Mn4Pd7Pt (P-1, triclinic); r²SCAN; energy above the ground-state hull: 53 meV atom⁻¹; atomization energy per atom: 4.36 eV atom⁻¹; density of states at the Fermi level: 0.41 per eV per atom; band-structure Sommerfeld coefficient γ_band: 11.6 mJ/(mol K²); crystal density: 10.77 g/cc; E_form (SOC): -0.416 eV atom⁻¹
VSn2TaTe8 (P2/m, monoclinic); PBEsol+DMFT; electronic specific-heat coefficient γ: 27.12 mJ/(mol K²)